First-principles data

When BaCuIO6 (P312) is calculated with r²SCAN, the V/N is 14.8 Å³/atom.

We ran HSE06 on the point defect Cr_Dy in dysprosium sesquioxide (Ia-3) (site 8a at 0 0 0) and found that its ZPL of the conduction-band-to-defect transition (initial charge state +1) is 4.15 eV, its structural relaxation energy after a defect of charge +1 captures an electron is 1.13 eV, its mean phonon energy ħω for electron capture at q = +1 is 68 meV, its lower-bound estimate of the Huang–Rhys parameter S for electron trapping in charge state +1 is 16.7, its classical barrier for nonradiative electron capture in the +1 charge state is 2.01 eV and its luminescence band maximum for radiative capture of an electron by the defect with charge +1 is 3.02 eV.

We ran HSE06 on a slab model of the (110) surface of RhNiAl2 (about 12 Å thick) and found that its DOS near E_F (about ±0.2 eV) is 0.365 states/eV per atom.

When Ba2CuGeSi2 (Pmm2) (spin-orbit: if heavy) is calculated with phonons alone in r2SCAN, at 300 K, the phonon contribution to the electrical resistivity at room temperature is 81.89 micro-ohm cm and the electron mean free path at room temperature is 4.0 nm.

We ran r²SCAN on Ba2CaPdO6 (Fm-3m) and found that its Pd atomic magnetic moment μ(Pd) is 0.51 μ_B and its O atomic magnetic moment μ(O) is 0.21 μ_B.

When the neutral point defect Au_Sn in AuCu4Sn (F-43m) (24-atom cell) is calculated with r2SCAN+D3(BJ), the DOS near E_F (about ±0.4 eV) is 0.333 states/eV per atom.

We ran r²SCAN on ScVP(101) surface (P4/nmm) (a half layer of Sc termination above V) and found that its work function is 3.16 eV.

When P21/c La2SiO5(100) on R-3c AlF3(10-14), fit 2 is calculated with r2SCAN+rVV10 with HSE06 band edges, the VBO (La2SiO5 − AlF3) is 4.76 eV and the CBO (La2SiO5 − AlF3) is 0.255 eV.

We ran r²SCAN on Ca2PdCuSb2 (P-6m2) and found that its maximum ρλ over the transport axes is 235 ×10⁻¹⁶ Ω m².

When Ba2SrCaAg (P4/mmm) is calculated with PBEsol (remark: without LO-TO splitting), the maximum zone-center phonon frequency (no LO-TO splitting) is 191 cm-1.

We ran r2SCAN+rVV10 on C22H28MnN4O6 (P-1) and found that its energy above the ground-state hull is 139 meV/atom, its cohesive energy (E_coh) is 4.83 eV atom⁻¹ and its calculated density is 1.57 g cm⁻³.

When Sr2CaZnGaAsO4 (P4/nmm) is calculated with r²SCAN, the calculated density is 5.24 g cm⁻³, the E_compound − E_competing phases is 56 meV/atom and the cohesive energy (E_coh) is 4.67 eV atom⁻¹.

When Cs2Sn2SeS2 (C2/m) is calculated with r2SCAN+rVV10, the DOS-weighted average of E − E_VBM over occupied Se 4p states is -2.34 eV, the S 3p PDOS per atom integrated over occupied states is 4.9 and the DOS-weighted average of E − E_VBM over occupied S 3p states is -2.96 eV.

When Mn3FeNi2Al6 (Cmmm) is calculated with r²SCAN, the DOS near E_F (about ±0.4 eV) is 0.469 states/eV per atom, the electron spin polarization in an energy window around E_F is -7.10 % and the maximum site-projected spin moment is 2.860 μ_B.

When Cs2RuCl4F2 (I4/mmm) is calculated with r2SCAN + SOC, the MAE per unit volume is -3.65 MJ/m³ and the magnetic anisotropy energy (MAE) is -5.6 meV per magnetic atom.

We ran r²SCAN on NaBa3Os2O9 (P6_3/mmc) and found that its free-carrier plasma energy without interband screening is 0.55 eV, its smallest principal value of unscreened ħω_p is 0.46 eV, its ħω of the lowest plasmon is 0.45 eV, its width of the transparent region above the plasmon frequency is 0.74 eV, its solar absorptance of an opaque sample is 78 % and its visible light transmittance of a 10 nm film is 62 %.